DFT results

Within r2SCAN, HfMnFe [Imma] is found to have an unscreened Drude plasma energy of 3.73 eV, a minimum unscreened plasma energy over polarizations of 3.58 eV, a lowest plasmon energy of 19.02 eV, a solar absorptance of an opaque sample of 41 %, a visible light transmittance of a 10 nm film of 14 % and a spectral extent of optical hyperbolicity of 0.00 eV.

Within r2SCAN, ScHf<sub>4</sub>Zn<sub>5</sub> [P4/mmm, tetragonal] is found to have an unscreened Drude plasma energy of 2.77 eV, a minimum unscreened plasma energy over polarizations of 2.25 eV, a lowest plasmon energy of 14.86 eV, a solar absorptance of an opaque sample of 45 %, a visible light transmittance of a 10 nm film of 19 % and a spectral extent of optical hyperbolicity of 0.00 eV.

SmRhGe [Pnma, orthorhombic] was studied in r2SCAN, where its unscreened Drude plasma energy equals 2.99 eV, its minimum unscreened plasma energy over polarizations equals 2.69 eV, its lowest plasmon energy equals 15.68 eV, its solar absorptance of an opaque sample equals 49 %, its visible light transmittance of a 10 nm film equals 28 % and its spectral extent of optical hyperbolicity equals 0.00 eV.

Within r2SCAN, Nb5ZnSb2 [I4/mcm] is found to have an unscreened Drude plasma energy of 2.62 eV, a minimum unscreened plasma energy over polarizations of 2.40 eV, a lowest plasmon energy of 19.29 eV, a plasmonic quality factor −ε<sub>1</sub>/ε<sub>2</sub> at 633 nm of 0.08, a solar absorptance of an opaque sample of 41 % and a visible light transmittance of a 10 nm film of 21 %.

Nb<sub>2</sub>RhGa<sub>3</sub> [P6<sub>3</sub>/mmc, hexagonal] was studied in r2SCAN, where its unscreened Drude plasma energy equals 3.12 eV, its minimum unscreened plasma energy over polarizations equals 2.91 eV, its lowest plasmon energy equals 18.82 eV, its solar absorptance of an opaque sample equals 43 %, its visible light transmittance of a 10 nm film equals 22 % and its spectral extent of optical hyperbolicity equals 0.00 eV.

NbMoRh<sub>6</sub> [P4/mmm, tetragonal] was studied in r2SCAN, where its unscreened Drude plasma energy equals 5.47 eV, its lowest plasmon energy equals 9.66 eV, its solar absorptance of an opaque sample equals 31 %, its visible light transmittance of a 10 nm film equals 6 %, its spectral extent of optical hyperbolicity equals 0.00 eV and its average imaginary part of the interband relative permittivity (800–2500 nm) equals 57.

Within r2SCAN, La3Cu3Ga8 [Immm] is found to have an unscreened Drude plasma energy of 2.60 eV, a minimum unscreened plasma energy over polarizations of 2.24 eV, a lowest plasmon energy of 13.68 eV, a plasmonic quality factor −ε<sub>1</sub>/ε<sub>2</sub> at 633 nm of 0.04, a solar absorptance of an opaque sample of 39 % and a visible light transmittance of a 10 nm film of 15 %.

Within r2SCAN, Ca<sub>3</sub>CuGa<sub>3</sub>Sn<sub>2</sub> [P-62m, hexagonal] is found to have an unscreened Drude plasma energy of 3.44 eV, a minimum unscreened plasma energy over polarizations of 3.25 eV, a lowest plasmon energy of 13.39 eV, a plasmonic quality factor −ε<sub>1</sub>/ε<sub>2</sub> at 633 nm of 0.34, a solar absorptance of an opaque sample of 39 % and a visible light transmittance of a 10 nm film of 18 %.